At the r2SCAN meta-GGA level, Ga3In2P4As (space group Cm, No. 8) (+2% axial strain in the [100] direction) shows an E(ε) − E(0) of 3.638 meV per atom and a uniaxial tensile stress (negative in compression) of 2.610 GPa. At the r2SCAN+D4 level, ZnHgMgSe3 (space group P3m1, No. 156) (-1% isotropic strain within the (11-20) plane) shows an E(ε) − E(0) of 1.385 meV per atom and an average in-plane normal stress (+ tensile, − compressive) of -0.854 GPa. At the GGA-PBEsol level, HgYCsF6 (space group P312, No. 149) (+1% axial strain in the [0001] direction) shows an E(ε) − E(0) of 0.095 meV per atom and a uniaxial tensile stress (negative in compression) of 0.137 GPa. At the r2SCAN+D3(BJ)-ATM level, molybdenum digermanide (space group P6222, No. 180) (-0.75% isotropic strain within the (0001) plane) shows an E(ε) − E(0) of 1.751 meV per atom and an average in-plane normal stress (+ tensile, − compressive) of -2.561 GPa. At the PET-OMat-S (machine-learned potential) level, GaFe2C (space group P-6m2, No. 187) (-1% isotropic strain within the (10-10) plane) shows an E(ε) − E(0) of 1.882 meV per atom and an average in-plane normal stress (+ tensile, − compressive) of -2.791 GPa. According to GAM, Ca3Cd2Cu2As4 (space group P-3m1) (-2.25% biaxial strain in the (11-20) plane) has an E(ε) − E(0) of 7.603 meV per atom and an average in-plane normal stress (+ tensile, − compressive) of -2.226 GPa. According to Stillinger-Weber (force field), ZnCd3SSe3 (space group P3m1, No. 156) (-0.75% axial strain in the [1-100] direction) has an E(ε) − E(0) of 0.400 meV per atom and a uniaxial tensile stress (negative in compression) of -0.674 GPa. According to r2SCAN+D3(BJ)-ATM, Be2PN3 (space group Cmc21, No. 36) (-0.75% axial strain in the [001] direction) has an E(ε) − E(0) of 0.796 meV per atom and a uniaxial tensile stress (negative in compression) of -4.404 GPa.